DFT results

[r2SCAN] WNi2Si3 (Pmc21): ε_1 at 633 nm = 9.7, imaginary part of the relative permittivity at 633 nm = 17
[r2SCAN with HSE06 band edges] K3P6N11 (#213), S-for-N substitution (S_N), Wyckoff 12d, x = 0.12, y = 0.2, z = 0.45: ZPL energy for hole capture by the -1 charge state = 3.33 eV, Franck–Condon relaxation energy on hole trapping by the -1 charge state = 1.66 eV, average vibrational quantum for hole capture by a center of charge -1 = 56 meV, classical barrier for nonradiative hole capture in charge state -1 = 0.42 eV, emission peak energy for radiative hole capture in charge state -1 = 1.66 eV, FWHM at 300 K of the luminescence from hole capture by a centre of charge -1 = 0.81 eV
[r2SCAN] Sr3Au4Zn4 (#71): average atomic basin volume of strontium from Bader analysis = 19.5 Å^3, average atomic basin volume of gold from Bader analysis = 30.8 Å^3, average atomic basin volume of zinc from Bader analysis = 18.8 Å^3
[r2SCAN] YZrP (#139): Y 4d PDOS at E_F (states/eV/Y atom) = 0.94, Zr 4d PDOS at E_F (states/eV/Zr atom) = 0.81, P 3p PDOS at E_F (states/eV/P atom) = 0.075
[HSE06] K2BaCr2O8 (#166): high-frequency dielectric constant = 2.99, RI = 1.73, double refraction = 0.070, reflectance in the transparent region below the gap = 0.071, clamped-ion polarisability = 19.2 Å³ per formula unit
[r2SCAN] Ti2PtAu (#123): bulk modulus B = 176 GPa
[PBEsol] TaRu (#129): electronic DOS in a window of about ±0.2 eV centered on the Fermi energy = 0.897 states/eV per atom, average Fermi velocity = 3.131 10⁵ m/s
[PET-MAD-S 1.6 (machine-learned potential)] RbLiHgF6 (#149): C44 = 11.92 GPa, Poisson's ratio (Hill) = 0.341, longitudinal sound speed in the polycrystalline material = 3.036 km/s, shear sound speed (polycrystalline) = 1.493 km/s, Debye temperature Θ_D from the average sound velocity = 192.7 K
[r2SCAN + spin-orbit coupling] Ba2AlH7 (C2/c), electrons: max. power factor/τ (T = 300 K) = 9.7 ×10¹⁰ W/(m K² s), max. power factor/τ (T = 600 K) = 18 ×10¹⁰ W/(m K² s), max. power factor/τ (T = 900 K) = 22 ×10¹⁰ W/(m K² s)
[PBEsol] Sr2PdSn6 (Cmce), (203) surface: work function Φ = 3.62 eV
[r2SCAN] NaGaPH (#156): ΔE_hull = 16 meV/atom, crystal binding energy relative to isolated atoms = 2.86 eV atom⁻¹, density = 3.00 g/cm^3
[PBEsol] La2VNiO6 (R-3) (remark: not the ground state; doubtful): highest spin magnetic moment among all atomic sites = 1.401 μ_B